Al4RhCoY2 [Amm2] by r2SCAN -> elastic constant (C44) 35.4 GPa, elastic constant (C55) 56.3 GPa, elastic constant (C66) 92.1 GPa